Calculated properties

According to r²SCAN+rVV10, tetragonal TlCs4Br5 (I4) has an average QTAIM atomic volume of Cs of 40.5 Å³, an average QTAIM atomic volume of Tl of 36.4 Å³ and an average QTAIM atomic volume of Br of 46.6 Å³.

At the r²SCAN+U level, monoclinic Li2Mn2S3O12 (C2/c) shows an average QTAIM atomic volume of Li of 3.4 Å³, an average QTAIM atomic volume of Mn of 10.2 Å³, an average QTAIM atomic volume of S of 3.5 Å³ and an average QTAIM atomic volume of O of 15.8 Å³.

According to DFT (r2SCAN), monoclinic Zn3BaGe2 (C2/m) has an average QTAIM atomic volume of Ba of 27.1 Å³, an average QTAIM atomic volume of Zn of 16.2 Å³ and an average QTAIM atomic volume of Ge of 25.0 Å³.

According to r²SCAN+rVV10, monoclinic Bi3AsTe2 (C2/c) has an average QTAIM atomic volume of Bi of 29.0 Å³, an average QTAIM atomic volume of As of 27.1 Å³ and an average QTAIM atomic volume of Te of 35.5 Å³.

At the DFT (r2SCAN) level, Cs4PaO2(CO3)3 (C2/c) shows an average QTAIM atomic volume of Cs of 35.5 Å³, an average QTAIM atomic volume of Pa of 15.2 Å³, an average QTAIM atomic volume of C of 3.5 Å³ and an average QTAIM atomic volume of O of 16.9 Å³.

At the r²SCAN+rVV10 level, orthorhombic TiHgCs2S4 (Fddd) shows an average QTAIM atomic volume of Cs of 38.8 Å³, an average QTAIM atomic volume of Hg of 24.9 Å³, an average QTAIM atomic volume of Ti of 9.9 Å³ and an average QTAIM atomic volume of S of 35.3 Å³.

According to DFT (r2SCAN), tetragonal Pt3MgSr2Ge4 (P-4m2) has an average QTAIM atomic volume of Sr of 18.1 Å³, an average QTAIM atomic volume of Mg of 6.4 Å³, an average QTAIM atomic volume of Pt of 26.1 Å³ and an average QTAIM atomic volume of Ge of 20.4 Å³.

According to DFT (r2SCAN), monoclinic YCaP7O20 (C2/c) has an average QTAIM atomic volume of Ca of 12.0 Å³, an average QTAIM atomic volume of Y of 12.6 Å³, an average QTAIM atomic volume of P of 2.9 Å³ and an average QTAIM atomic volume of O of 18.0 Å³.

According to r²SCAN+U, orthorhombic OsScFe2O8 (Cmmm) has an average QTAIM atomic volume of Fe of 7.7 Å³, an average QTAIM atomic volume of Sc of 8.3 Å³, an average QTAIM atomic volume of Os of 9.4 Å³ and an average QTAIM atomic volume of O of 12.3 Å³.

At the DFT (r2SCAN) level, Y3CSb (Cmcm) shows an average QTAIM atomic volume of Y of 17.9 Å³, an average QTAIM atomic volume of C of 21.8 Å³ and an average QTAIM atomic volume of Sb of 41.9 Å³.

At the r²SCAN+rVV10 level, triclinic C16H17N3O4 (P-1) shows an average QTAIM atomic volume of C of 9.8 Å³, an average QTAIM atomic volume of H of 5.9 Å³, an average QTAIM atomic volume of O of 16.4 Å³ and an average QTAIM atomic volume of N of 11.1 Å³.

At the DFT (r2SCAN) level, tetragonal Mg2B24C (P-4n2) shows an average QTAIM atomic volume of Mg of 4.6 Å³, an average QTAIM atomic volume of B of 7.5 Å³ and an average QTAIM atomic volume of C of 13.9 Å³.

At the DFT (r2SCAN) level, AgAlSnS4 (I-4) shows an average QTAIM atomic volume of Ag of 22.1 Å³, an average QTAIM atomic volume of Al of 5.3 Å³, an average QTAIM atomic volume of Sn of 18.5 Å³ and an average QTAIM atomic volume of S of 30.8 Å³.

At the DFT (r2SCAN) level, orthorhombic PdGdGe (Pmmn) shows an average QTAIM atomic volume of Gd of 17.3 Å³, an average QTAIM atomic volume of Pd of 21.8 Å³ and an average QTAIM atomic volume of Ge of 20.4 Å³.

At the DFT (r2SCAN) level, Zr2Ti4In3N3 (C2/c) shows an average QTAIM atomic volume of Zr of 14.4 Å³, an average QTAIM atomic volume of Ti of 10.6 Å³, an average QTAIM atomic volume of In of 25.4 Å³ and an average QTAIM atomic volume of N of 12.2 Å³.

According to DFT (r2SCAN), tetragonal Ga8In2Cu (P4/mmm) has an average QTAIM atomic volume of Cu of 14.4 Å³, an average QTAIM atomic volume of In of 23.7 Å³ and an average QTAIM atomic volume of Ga of 18.9 Å³.

At the DFT (r2SCAN) level, rhombohedral AuAgPt2Sc4 (R-3m) shows an average QTAIM atomic volume of Sc of 10.7 Å³, an average QTAIM atomic volume of Pt of 28.4 Å³, an average QTAIM atomic volume of Ag of 22.4 Å³ and an average QTAIM atomic volume of Au of 26.4 Å³.

According to DFT (r2SCAN), WMoO6 (Amm2) has an average QTAIM atomic volume of W of 9.1 Å³, an average QTAIM atomic volume of Mo of 8.9 Å³ and an average QTAIM atomic volume of O of 15.1 Å³.

At the DFT (r2SCAN) level, orthorhombic Zr4YN6 (Cmcm) shows an average QTAIM atomic volume of Y of 12.8 Å³, an average QTAIM atomic volume of Zr of 11.0 Å³ and an average QTAIM atomic volume of N of 13.9 Å³.

According to r²SCAN+U, CuMnIrO6 (P-1) has an average QTAIM atomic volume of Cu of 9.4 Å³, an average QTAIM atomic volume of Mn of 6.5 Å³, an average QTAIM atomic volume of Ir of 10.6 Å³ and an average QTAIM atomic volume of O of 11.2 Å³.

According to DFT (r2SCAN), tetragonal InCo4Ho7Ge12 (P4/m) has an average QTAIM atomic volume of Ho of 16.2 Å³, an average QTAIM atomic volume of Co of 13.8 Å³, an average QTAIM atomic volume of In of 26.0 Å³ and an average QTAIM atomic volume of Ge of 20.4 Å³.

According to r²SCAN+U, cubic CeKFr2F6 (Fm-3m) has an average QTAIM atomic volume of Fr of 41.9 Å³, an average QTAIM atomic volume of K of 18.4 Å³, an average QTAIM atomic volume of Ce of 17.7 Å³ and an average QTAIM atomic volume of F of 18.2 Å³.

At the DFT (r2SCAN) level, Sr2Au3Al4Sn (P-4m2) shows an average QTAIM atomic volume of Sr of 18.9 Å³, an average QTAIM atomic volume of Au of 35.4 Å³, an average QTAIM atomic volume of Al of 11.2 Å³ and an average QTAIM atomic volume of Sn of 30.3 Å³.

According to r²SCAN+rVV10, orthorhombic La2Ge2Bi (Cmmm) has an average QTAIM atomic volume of La of 24.3 Å³, an average QTAIM atomic volume of Ge of 24.2 Å³ and an average QTAIM atomic volume of Bi of 38.1 Å³.

At the DFT (r2SCAN) level, Ba2SrSeO6 (Fm-3m) shows an average QTAIM atomic volume of Ba of 23.1 Å³, an average QTAIM atomic volume of Sr of 14.7 Å³, an average QTAIM atomic volume of Se of 6.2 Å³ and an average QTAIM atomic volume of O of 13.3 Å³.

According to DFT (r2SCAN), monoclinic Al2SrH8 (C2/m) has an average QTAIM atomic volume of Sr of 19.1 Å³, an average QTAIM atomic volume of Al of 5.8 Å³ and an average QTAIM atomic volume of H of 12.5 Å³.

According to DFT (r2SCAN), CaAs2O6 (C2/c) has an average QTAIM atomic volume of Ca of 12.6 Å³, an average QTAIM atomic volume of As of 6.4 Å³ and an average QTAIM atomic volume of O of 13.7 Å³.

At the DFT (r2SCAN) level, hexagonal Al2Pd3 (P63/mmc) shows an average QTAIM atomic volume of Pd of 21.1 Å³ and an average QTAIM atomic volume of Al of 8.9 Å³.

At the DFT (r2SCAN) level, tetragonal AgPdHf (I4mm) shows an average QTAIM atomic volume of Hf of 13.6 Å³, an average QTAIM atomic volume of Pd of 20.0 Å³ and an average QTAIM atomic volume of Ag of 19.1 Å³.

At the DFT (r2SCAN) level, trigonal AgLaCaF6 (P3) shows an average QTAIM atomic volume of Ag of 19.1 Å³, an average QTAIM atomic volume of Ca of 11.4 Å³, an average QTAIM atomic volume of La of 16.5 Å³ and an average QTAIM atomic volume of F of 12.8 Å³.

At the r²SCAN+rVV10 level, La6IrS5 (C2/m) shows an average QTAIM atomic volume of La of 22.2 Å³, an average QTAIM atomic volume of Ir of 33.7 Å³ and an average QTAIM atomic volume of S of 28.2 Å³.

According to r²SCAN+rVV10, monoclinic PbNbK8As5 (C2/c) has an average QTAIM atomic volume of K of 24.0 Å³, an average QTAIM atomic volume of Nb of 17.7 Å³, an average QTAIM atomic volume of Pb of 37.2 Å³ and an average QTAIM atomic volume of As of 48.0 Å³.